The (1 1 0) face of ZrPd5In4 [P4/mmm] (d_slab = 7.1 Å) was studied in DFT-PBEsol, where its near-Fermi-level density of states (DOS, window half-width ≈ 0.2 eV) equals 0.582 states/eV per atom. The (10-10) face of Sc2SiTe [R-3m] (d_slab = 3.4 Å) was studied in DFT-PBEsol, where its γ_surf equals 1.36 J/m^2.